First-principles data

crystal & space group & system & method & electron-phonon mass enhancement parameter λ & electronic mean free path at T = 300 K [nm] \\
\hline
ZnPtSn & F$\bar{4}$3m & - & r²SCAN & 0.487 & 11.44 \\
La$_4$CSeS$_2$ & P2/m & keeping the Y$_4$CSeS$_2$ lattice & GGA-PBEsol & 0.450 & 6.568 \\
La$_3$AlO & Pm$\bar{3}$m & applied [110]–[001] shear of +1.12% & r²SCAN & 0.300 & 8.337 \\